Q: What does rev-vdW-DF2 give for Nb3SnS8 [Imm2]?
A: The unit cell volume (24 atoms) is 488.7 Å³.

Q: What does r²SCAN+D4 give for mercury dibromide [R-3m]?
A: The conventional cell volume (hexagonal axes) is 291.2 Å³ and the number of atoms in the cell is 9.

Task: estimate the optB88-vdW result for boron monophosphide [P6_3/mmc].
Answer: unit cell volume (4 atoms) 65.00 Å³

Task: estimate the r²SCANh result for Cd15Be4GaS20 [P1].
Answer: unit-cell volume (80 atoms) 1799 Å³ and volume per atom 22.49 Å³

Q: What does r²SCAN+rVV10 give for C8H9NO9Zn [P-1]?
A: The cell volume is 512.4 Å³, the number of formula units Z is 2 and the volume per atom is 9.150 Å³.

Q: What does PET-OMat-S (machine-learned potential) give for Sr2Rh3Al [R-3m]?
A: The unit cell volume (hexagonal axes) is 355.4 Å³, the number of atoms in the cell is 18 and the volume per atom is 19.75 Å³.

Task: estimate the MACE-MPA-0 (machine-learned potential) result for SrCaTiO4 [Cmcm].
Answer: volume of the unit cell 374.3 Å³ and number of formula units Z 4

Task: estimate the GGA-PBEsol result for Sc3RuIr2Pb3 [P-62m].
Answer: cell volume V 169.8 Å³ and number of atoms in the cell 9

Q: What does GGA-PBEsol give for CsCl-type lithium auride?
A: The unit cell volume is 28.55 Å³ and the number of formula units Z is 1.

Q: What does r²SCAN+U give for Na2BaMn(PO4)2 [P-3m1]?
A: The unit cell volume (14 atoms) is 178.9 Å³ and the volume per atom is 12.78 Å³.

Q: What does r²SCAN give for Ba2Ca2MnCoN4 [Cm]?
A: The cell volume is 389.2 Å³ and the number of formula units Z is 2.

Q: What does SevenNet-0 (machine-learned potential) give for RuNbO4 [Cmmm]?
A: The unit-cell volume (Z = 2) is 139.1 Å³.

Q: What does GGA-PBE give for cubic niobium(III) nitride?
A: The cell volume (8 atoms) is 87.37 Å³.

Q: What does GGA-PBEsol give for ZrIr2Ga [I4/mmm]?
A: The unit cell volume is 124.4 Å³ and the number of formula units Z is 2.

Task: estimate the PBE+D3(BJ) result for TiVCl6 [P-31m].
Answer: unit cell volume (8 atoms) 187.6 Å³ and volume per atom 23.45 Å³

Q: What does GGA-PBEsol give for Be2Zn2TeS3 [Cm]?
A: The unit cell volume is 294.5 Å³ and the number of formula units Z is 2.

Task: estimate the GGA-PBEsol result for Li4SnO4 [P-1].
Answer: cell volume V (18 atoms) 186.8 Å³

Task: estimate the MACE-MPA-0 (machine-learned potential) result for KNa2AuO2 [Pnnm].
Answer: conventional cell volume 226.5 Å³, number of formula units Z 2 and volume per atom 18.87 Å³

Task: estimate the r²SCAN+U result for orthorhombic praseodymium cobaltate.
Answer: cell volume 220.2 Å³ and number of formula units Z 4

Q: What does GGA-PBEsol give for α-elemental tantalum?
A: The unit cell volume is 35.44 Å³ and the number of atoms in the cell is 2.

Task: estimate the GGA-PBEsol result for Cr4ZnSiC2 [P-6m2].
Answer: unit-cell volume 83.83 Å³ and number of atoms in the cell 8

Q: What does DFT-LDA give for LiY2C3O9F [P-6m2]?
A: The cell volume V (Z = 1) is 158.7 Å³.

Q: What does PET-OMAD-S (machine-learned potential) give for SrIn2CdCl6 [R3]?
A: The cell volume (hexagonal axes) is 889.7 Å³ and the number of atoms in the cell is 30.

Q: What does PET-OMat-S (machine-learned potential) give for Ta2Ru [P-3m1]?
A: The volume of the conventional unit cell is 99.50 Å³ and the number of atoms in the cell is 6.